Simulation summary

We ran r2SCAN+rVV10 on Fr2EuCl4 (space group I4/mmm) and found that its computed least direct gap is 0.66 eV and its computed band gap with spin-orbit coupling is 0.37 eV. We ran HSE06 on Fe2ZrI8 (space group C2/m, no. 12) and found that its computed least direct gap is 2.40 eV and its computed band gap with spin-orbit coupling is 2.07 eV.